crystal & symmetry & method & result \\
\hline
delta-Cr & - & rSCAN & unit-cell volume 90.38 Å³; number of atoms in the cell 8 \\
CsCuS6 & P-1 & rVV10 & unit-cell volume (Z = 4) 810.9 Å³ \\
SrRhF7 & P-1 & r²SCAN & unit-cell volume (Z = 2) 273.8 Å³ \\
GaAl4N2As3 & I-4m2 & HSE & unit-cell volume (20 atoms) 336.5 Å³ \\
NaMn5O8 & Cm & r²SCAN & unit-cell volume 309.4 Å³; number of atoms in the cell 28 \\
CaBi2SnO6 & P-6m2 & SevenNet-l3i5 (machine-learned potential) & unit-cell volume (Z = 1) 162.1 Å³ \\
AlB2-type ErSi2 & - & revPBE & unit-cell volume 57.30 Å³; number of formula units Z 1; volume per atom 19.10 Å³ \\
Mn3S2Te & P63mc & HSE & unit-cell volume (Z = 2) 311.1 Å³; volume per atom 25.92 Å³ \\